Ba$_5$Mg$_2$Sb$_5$F (Cmcm, orthorhombic) / r2SCAN+rVV10 / mean Bader charge (Ba): 1.33 e / mean Bader charge (Mg): 1.48 e / mean Bader charge (Sb): -1.75 e / mean Bader charge (F): -0.88 e
RbClO$_3$ (R3m, rhombohedral) / DFT-r2SCAN / nearest neighbours (Cl–O): 1.50 Å / nearest neighbours (Rb–O): 3.06 Å
Lu$_3$Ru$_2$Ge$_3$ (Cmcm, orthorhombic) / DFT-r2SCAN / electrons per atom (filled shells, Lu 5d): 2.1 / band centre from the Fermi level (filled shells, Lu 5d): -2.60 eV / electrons per atom (filled shells, Lu 4f): 14 / band centre from the Fermi level (filled shells, Lu 4f): -4.80 eV / electrons per atom (filled shells, Ru 4d): 7.5 / band centre from the Fermi level (filled shells, Ru 4d): -2.28 eV
ZnO, hydrogen interstitial / a hydrogen-like model (on r2SCAN's band mass) (remark: a hydrogen-like estimate) / defect's donor level, below the conduction-band bottom: 0.03 eV / defect's deepest level, from the nearer band edge: 0.03 eV
V2Pd8Pt (C2/m) / DFT-r2SCAN / states at the Fermi level: 0.77 per eV per atom
LaPdSbO$_6$ (P312, trigonal), hydrogen interstitial / r2SCAN with HSE06 band edges / zero phonon line (hole capture at charge 0): 2.35 eV / relaxation energy (hole capture at charge 0): 1.11 eV / mean phonon energy (hole capture at charge 0): 43 meV / lower bound on the Huang Rhys factor (hole capture at charge 0): 25.5 / classical barrier to nonradiative capture (hole capture at charge 0): 0.35 eV / emission peak if radiative (hole capture at charge 0): 1.25 eV
Lu$_2$Se$_3$ (Fddd, orthorhombic) / r2SCAN+rVV10 / electron effective mass: 0.36 m_e
Ca$_2$PtAu$_3$Sn$_4$ (P$\bar{4}$m2, tetragonal) / DFT-r2SCAN / field gradient Vzz (Ca): 0.48 ×10²¹ V/m² / field gradient's asymmetry (Ca): 0.78 / quadrupole coupling size (Ca): 0.473 MHz / highest NQR line (Ca): 0.095 MHz
YRh$_3$Si$_2$ (Imma, orthorhombic) / DFT-r2SCAN / permittivity at 633 nm (ε1): 2.6 / permittivity at 633 nm (ε2): 22
Co$_3$Pt$_4$Ni (I4/mmm, tetragonal), neutral antisite nickel on the cobalt sublattice (next to 4 Ni and 8 Pt), 32-atom cell / PBEsol+DMFT / largest lasting moment of a d shell in the paramagnet: 1.548 μB / largest instantaneous moment of a d shell: 1.894 μB
ScSnMoO$_6$ (P4$_2$nm, tetragonal), at 300 K / r2SCAN+U / lattice thermal conductivity (a): 13 W/(m K) / lattice thermal conductivity (b): 13 W/(m K) / lattice thermal conductivity (c): 13 W/(m K)
Zr$_3$NiSi$_2$ (Pnma, orthorhombic) / DFT-r2SCAN / absorption of a small sphere in water (400 to 700 nm): 15 μm²/μm³ / absorption of a small sphere in water (700 to 1350 nm): 5.0 μm²/μm³
La$_6$GeSe$_5$ (C2/m, monoclinic) / r2SCAN+rVV10 / elastic constant (C44): 60.3 GPa / elastic constant (C55): 60.1 GPa / elastic constant (C66): 41.5 GPa / elastic constant (C15): -26.1 GPa / elastic constant (C25): 26.1 GPa / elastic constant (C35): 0.3 GPa
MnFe(BO$_3$)$_2$ (P$\bar{1}$, triclinic) / r2SCAN+U / Curie temperature: 148 K / mean field temperature: 223 K / Curie Weiss temperature: -246 K / magnon bandwidth: 30 meV / spin wave stiffness: 410 meV Å² / exchange stiffness: 1.8 pJ/m
Ti$_3$SeBr$_7$ (P3, trigonal) / DFT-HSE06 / sizes of the largest moments within atomic spheres (Ti): 0.86 μB
NiPS3 (C2/m), at 300 K / r2SCAN+rVV10 / median free path (heat carriers): 59 nm / median speed (heat carriers): 3.6 km/s / median lifetime (heat carriers): 16 ps
NbWC$_2$ (Pmm2, orthorhombic), 1 + 1 superlattice / DFT-HSE06 / density of states within about 0.4 eV of the Fermi level: 0.444 states/eV per atom
Ti$_4$CuGaC$_2$ (P$\bar{6}$m2, hexagonal) / DFT-r2SCAN / field gradient Vzz (Cu): -4.81 ×10²¹ V/m² / field gradient's asymmetry (Cu): 0.00 / quadrupole coupling size (Cu): 25.6 MHz / highest NQR line (Cu): 12.8 MHz / field gradient Vzz (Ga): -15.4 ×10²¹ V/m² / field gradient's asymmetry (Ga): 0.00
Fe5Co4 (I4/mmm), (110) surface, 5.9 Å film / MACE-MPA-0 (machine-learned potential) / surface energy: 2.34 J/m2
Cr$_7$Ru (I4/mmm, tetragonal) / MACE-MPA-0 (machine-learned potential) / formation energy: 0.07 eV/atom
CdZn$_3$Se$_2$Te$_2$ (Pmm2, orthorhombic) / PET-OMat-S+D3(BJ) (machine-learned potential) / shear modulus (Hill average): 20.99 GPa / Young's modulus (Hill average): 55.49 GPa / Poisson's ratio (Hill average): 0.321 / longitudinal speed of sound in a polycrystal: 3.780 km/s / transverse speed of sound in a polycrystal: 1.939 km/s / elastic Debye temperature: 216.0 K
ZrAuZn$_2$ (F$\bar{4}$3m, cubic), (110) face, 9.1 Å film / DFT-r2SCAN / work function: 4.40 eV
V$_2$MoCo (P4/mmm, tetragonal) / DFT-r2SCAN / formation energy: -0.11 eV/atom
Sc$_2$CrIrO$_8$ (Cmmm, orthorhombic) / DFT-r2SCAN / formation energy: -2.31 eV/atom